{"formula": "IrGaSe3", "sg": "R3m", "xc": "TASK", "calculated min. direct gap minus E_g (TASK mGGA) [eV]": 0.49}